Simulation summary

Compound; Symmetry; Method; Result
C4H14Cl4N2Sn; P21/c, no. 14; r2SCAN+rVV10; volume of the conventional unit cell (Z = 2) 559.5 Å³
Pt5Ge; C2/m, no. 12; DFT (LDA); volume of the conventional unit cell (Z = 4) 354.7 Å³
HgTl2PbCl4; C2/m, no. 12; DFT (r2SCAN); volume of the conventional unit cell (Z = 2) 497.7 Å³
Ni2TiSn; Fm-3m, no. 225; revPBE; "volume of the conventional unit cell 233.9 Å³; number of atoms in the cell 16"